DFT results

SCAN gives CrRu2Ga (space group Fm-3m) a cell volume of 208.3 Å³ and a number of atoms in the cell of 16.
rev-vdW-DF2 gives Ba1 Hf1 S4 Sr1 (space group I4mm) a volume of the unit cell of 374.0 Å³ and a number of formula units Z of 2.
r²SCAN gives monocalcium aluminate (space group P21/m) a unit cell volume (Z = 2) of 144.6 Å³ and a volume per atom of 10.33 Å³.
PBE+U predicts that double perovskite MgGd2IrO6 has a conventional cell volume (20 atoms) of 240.8 Å³.